At the DFT-PBEsol level, Al1 N2 W1 (space group #164) shows a conventional cell volume of 36.73 Å³ and a number of formula units Z of 1.
According to r2SCAN+U, Fe1 Ge2 La1 O7 (space group #152) has a unit cell volume of 912.8 Å³ and a number of atoms in the cell of 66.
At the DFT-r2SCAN level, As1 B2 P1 (space group #115) shows a conventional cell volume (4 atoms) of 50.55 Å³.
According to DFT (LDA), AlInO2 (space group I4mm) has a conventional cell volume of 117.3 Å³, a number of atoms in the cell of 8 and a volume per atom of 14.66 Å³.
At the DFT-r2SCAN level, Mn2 O7 Sm2 (space group #227) shows a unit cell volume of 1016 Å³ and a number of formula units Z of 8.
According to MACE-MPA-0+D3(BJ) (machine-learned potential), Al1 As1 P2 Sb2 (space group #156) (remark: doubtful: it relaxed to a cell whose proportions differ from the given one's by over 8%) has a unit cell volume of 166.1 Å³ and a number of atoms in the cell of 6.
At the DFT-r2SCAN level, Ba1 Pd2 Zn3 (space group #63) shows a cell volume V of 478.3 Å³, a number of formula units Z of 4 and a volume per atom of 19.93 Å³.
According to DFT-r2SCAN, Si1 Ti2 (space group #70) has a unit cell volume of 745.4 Å³ and a number of formula units Z of 16.